First-principles data

With r²SCAN, we obtain for CoGe (P63/mmc) a wavelength (dip in reflectance) of 440 nm and a reflectance (dip in reflectance) of 36 %.